At the r2SCAN+rVV10 level, Ir1 S8 Sn3 (space group C2/m) shows an elastic constant (C11) of 160 GPa, an elastic constant (C12) of 44.6 GPa, an elastic constant (C13) of 24.1 GPa, an elastic constant (C22) of 161 GPa, an elastic constant (C23) of 21.5 GPa and an elastic constant (C33) of 41.7 GPa. At the DFT (r2SCAN) level, Fe1 Sn2 Y1 (space group P-1) shows an elastic constant (C45) of -2.7 GPa, an elastic constant (C46) of -0.8 GPa and an elastic constant (C56) of 0.2 GPa. At the DFT (r2SCAN) level, CaMgAl (space group Amm2) shows an elastic constant (C11) of 97.9 GPa, an elastic constant (C12) of 16.9 GPa, an elastic constant (C13) of 16.4 GPa, an elastic constant (C22) of 87.6 GPa, an elastic constant (C23) of 23.2 GPa and an elastic constant (C33) of 90.0 GPa. At the DFT (r2SCAN) level, AlP3O9 (aluminium metaphosphate) (space group Cc) shows an elastic constant (C44) of 56.3 GPa, an elastic constant (C55) of 71.6 GPa, an elastic constant (C66) of 83.1 GPa, an elastic constant (C15) of -19.0 GPa, an elastic constant (C25) of -4.2 GPa and an elastic constant (C35) of 0.9 GPa. At the DFT (r2SCAN) level, CaNiIn (space group C2/m) shows an elastic constant (C46) of 11.2 GPa. According to DFT (r2SCAN), Mn1 Pd14 Sb1 (space group P4/mmm) has an elastic constant (C11) of 254 GPa, an elastic constant (C12) of 107 GPa, an elastic constant (C13) of 163 GPa, an elastic constant (C33) of 205 GPa, an elastic constant (C44) of 75.4 GPa and an elastic constant (C66) of 22.3 GPa. According to r2SCAN+U, Ca1 F6 Mg1 Mn1 (space group P-31c) has an elastic constant (C11) of 151 GPa, an elastic constant (C12) of 74.8 GPa, an elastic constant (C13) of 65.0 GPa, an elastic constant (C33) of 83.7 GPa, an elastic constant (C44) of 48.1 GPa and an elastic constant (C15) of -1.6 GPa. At the DFT (r2SCAN) level, Al4 Mo2 Yb1 (space group I4/mmm) shows an elastic constant (C11) of 235 GPa, an elastic constant (C12) of 93.3 GPa, an elastic constant (C13) of 67.7 GPa, an elastic constant (C33) of 272 GPa, an elastic constant (C44) of 82.4 GPa and an elastic constant (C66) of 110 GPa. At the DFT (r2SCAN) level, As1 La1 Rh1 (space group I41md) shows an elastic constant (C11) of 148 GPa, an elastic constant (C12) of 79.5 GPa, an elastic constant (C13) of 99.4 GPa, an elastic constant (C33) of 180 GPa, an elastic constant (C44) of 28.8 GPa and an elastic constant (C66) of 36.5 GPa. At the r2SCAN+rVV10 level, TiSn6F16 (space group C2/c) shows an elastic constant (C11) of 35.8 GPa, an elastic constant (C12) of 7.4 GPa, an elastic constant (C13) of 26.5 GPa, an elastic constant (C22) of 42.7 GPa, an elastic constant (C23) of 14.3 GPa and an elastic constant (C33) of 54.0 GPa. According to r2SCAN+rVV10, C8H12FNO4S (space group P-1) has an elastic constant (C45) of 1.6 GPa, an elastic constant (C46) of 0.1 GPa and an elastic constant (C56) of -1.6 GPa. At the DFT (r2SCAN) level, C4 Hf1 Nb5 (space group C2/m) shows an elastic constant (C46) of -26.4 GPa. At the DFT (r2SCAN) level, Ti1 W7 (space group P4/mmm) shows an elastic constant (C11) of 464 GPa, an elastic constant (C12) of 222 GPa, an elastic constant (C13) of 189 GPa, an elastic constant (C33) of 495 GPa, an elastic constant (C44) of 123 GPa and an elastic constant (C66) of 151 GPa. At the DFT (r2SCAN) level, Mg2B2O5 (space group P-1) shows an elastic constant (C24) of 10.0 GPa, an elastic constant (C25) of 2.2 GPa, an elastic constant (C26) of -48.7 GPa, an elastic constant (C34) of 27.2 GPa, an elastic constant (C35) of 28.4 GPa and an elastic constant (C36) of 8.8 GPa. At the DFT (r2SCAN) level, Al1 S6 Sc1 Y2 (space group R3) shows an elastic constant (C15) of -4.8 GPa. At the r2SCAN+rVV10 level, Al2 S2 Se1 (space group C2/m) shows an elastic constant (C46) of -1.9 GPa.